First-principles data

Within SevenNet-0 (machine-learned potential), HfRhCuSn (space group F-43m) is found to have a unit-cell volume of 273.8 Å³ and a number of atoms in the cell of 16. Within B3LYP, C₃Ca₃Se (space group No. 187) is found to have a unit-cell volume (Z = 1) of 136.6 Å³. Within r2SCAN, Al₄C₉Hf₁₂ (space group No. 162) is found to have a unit-cell volume (25 atoms) of 362.2 Å³. Ga16RhSn7O32 (space group Cm) was studied in r2SCAN, where its unit-cell volume (Z = 2) equals 1651 Å³. Within HSEsol, ScTaN (space group P4/nmm) is found to have a unit-cell volume (Z = 6) of 242.6 Å³ and a volume per atom of 13.48 Å³. Within PBE, In2AlNP2 (space group P3m1) is found to have a unit-cell volume of 126.6 Å³ and a number of atoms in the cell of 6. Within r2SCAN, CNb (space group No. 194) is found to have a unit-cell volume (Z = 4) of 92.08 Å³. Rh₄Sn₃Te (space group No. 6) was studied in r2SCAN, where its unit-cell volume equals 149.2 Å³ and its number of formula units Z equals 1. Within r²SCAN+rVV10, CuLa₂MnO₆ (space group No. 2) is found to have a unit-cell volume of 115.8 Å³, a number of atoms in the cell of 10 and a volume per atom of 11.58 Å³. Within revPBE, Mg₂O₃Zn (space group No. 71) is found to have a unit-cell volume of 120.9 Å³ and a number of formula units Z of 2. Within PBE, Rb2CrF6 (space group P-3m1) is found to have a unit-cell volume of 153.3 Å³ and a number of atoms in the cell of 9. CuTi (space group No. 156) was studied in MACE-MPA-0 (machine-learned potential), where its unit-cell volume equals 86.86 Å³ and its number of atoms in the cell equals 6. Within PBE+rVV10L, C₃NZr₄ (space group No. 166) is found to have a unit-cell volume (hexagonal axes, Z = 3) of 306.7 Å³. Gd₂La₂NO₃ (space group No. 6) was studied in r2SCAN, where its unit-cell volume equals 128.1 Å³ and its number of atoms in the cell equals 8. Within r2SCAN, Fe₃Pt (space group No. 223) is found to have a unit-cell volume (Z = 2) of 105.7 Å³ and a volume per atom of 13.21 Å³. GeSi3C (space group R3m) was studied in GFN1-xTB (tight binding), where its unit-cell volume (hexagonal axes) equals 548.0 Å³ and its number of formula units Z equals 6.